First-principles data

- Hf5VSi4 (space group P4/m): r²SCAN states at Fermi level with spin-orbit coupling 0.39 per eV per atom, cohesive energy with spin-orbit coupling 6.14 eV/atom
- intermetallic Ba2SrAu2 (space group P4/mbm): r²SCAN states at Fermi level with spin-orbit coupling 0.77 per eV per atom
- intermetallic Rh3PtZn4 (space group P4/mmm): r²SCAN states at Fermi level with spin-orbit coupling 0.36 per eV per atom, cohesive energy with spin-orbit coupling 3.84 eV/atom
- scandium iridium silicide Sc3IrSi3 (space group Pnma): r²SCAN states at Fermi level with spin-orbit coupling 0.49 per eV per atom, cohesive energy with spin-orbit coupling 5.66 eV/atom
- Sr3IrC4 (space group C2/m): r²SCAN states at Fermi level with spin-orbit coupling 0.29 per eV per atom
- intermetallic Y8RuAu2 (space group C2/m): r²SCAN states at Fermi level with spin-orbit coupling 0.65 per eV per atom
- HfNi5 (space group P6/mmm): r²SCAN states at Fermi level with spin-orbit coupling 0.80 per eV per atom, cohesive energy with spin-orbit coupling 5.07 eV/atom
- Sc2AuZn16 (space group R3m): r²SCAN states at Fermi level with spin-orbit coupling 0.28 per eV per atom
- intermetallic Ti3Nb3Sn2 (space group R32): r²SCAN states at Fermi level with spin-orbit coupling 1.26 per eV per atom
- intermetallic HfIrPd2 (space group P4/mmm): r²SCAN states at Fermi level with spin-orbit coupling 0.74 per eV per atom
- intermetallic Mg3IrCu2In3 (space group P-62m): r²SCAN states at Fermi level with spin-orbit coupling 0.31 per eV per atom
- intermetallic MgInSn (space group P2/m): r²SCAN states at Fermi level with spin-orbit coupling 0.43 per eV per atom
- barium gold nitride Ba6AuN (space group P-31m): r²SCAN+rVV10 states at Fermi level with spin-orbit coupling 0.99 per eV per atom
- Y3PdPt2In2Sn (space group Amm2): r²SCAN states at Fermi level with spin-orbit coupling 0.44 per eV per atom
- intermetallic Y2Pd4InSn (space group P-3m1): r²SCAN states at Fermi level with spin-orbit coupling 0.56 per eV per atom
- hafnium zirconium nitride Hf3Zr5N2 (space group Ibam): r²SCAN states at Fermi level with spin-orbit coupling 0.83 per eV per atom, cohesive energy with spin-orbit coupling 6.29 eV/atom
- intermetallic Ni2Au8Zn (space group C2/m): r²SCAN states at Fermi level with spin-orbit coupling 0.45 per eV per atom
- intermetallic LaAu3Zn4 (space group P4/mmm): r²SCAN states at Fermi level with spin-orbit coupling 0.43 per eV per atom
- intermetallic BaSrSn6 (space group P-6m2): r²SCAN states at Fermi level with spin-orbit coupling 0.37 per eV per atom
- intermetallic Hf2PdZn16 (space group R3m): r²SCAN states at Fermi level with spin-orbit coupling 0.27 per eV per atom
- Ta3GeB (space group Cmcm): r²SCAN states at Fermi level with spin-orbit coupling 0.19 per eV per atom
- potassium manganese iodide K2MnI5 (space group I4mm): r²SCAN+U+rVV10 states at Fermi level with spin-orbit coupling 0.07 per eV per atom
- tantalum vanadium gold carbide Ta2V4Au3C3 (space group C2/c): r²SCAN states at Fermi level with spin-orbit coupling 0.67 per eV per atom
- magnesium platinum boride Mg2Pt6B (space group Fm-3m): r²SCAN states at Fermi level with spin-orbit coupling 0.46 per eV per atom, cohesive energy with spin-orbit coupling 5.16 eV/atom